Simulation summary

Crystal & Space group & Functional & Result \\
\hline
cubic antiperovskite Na3TeH & - & HSE06 & unit cell volume 105.7 Å³; number of atoms in the cell 5; volume per atom 21.14 Å³ \\
Bi4Ag4Se7S & R3m, No. 160 & PBEsol & unit cell volume (hexagonal axes, 48 atoms) 1126 Å³ \\
Fe4CuPd2Ni & P4/mmm & MACE-MPA-0 (machine-learned potential) & volume of the unit cell 102.7 Å³; number of formula units Z 1 \\
SrBaF2 & C2/m, No. 12 & HSE06 & volume of the unit cell 229.3 Å³; number of formula units Z 2; volume per atom 28.67 Å³ \\
Zn4Cd4Mg7PbS16 & I-4, No. 82 & r²SCANh & unit cell volume (64 atoms) 1476 Å³ \\
TiCr3FeTe6 & R3, No. 146 & r2SCAN & unit-cell volume (hexagonal axes, Z = 3) 795.0 Å³ \\
AuCuMg2F6 & Fm-3m, No. 225 & PBEsol & unit cell volume (40 atoms) 473.9 Å³; volume per atom 11.85 Å³ \\
PdCa3Si3 & C2/m, No. 12 & r2SCAN & unit-cell volume 606.2 Å³; number of formula units Z 4 \\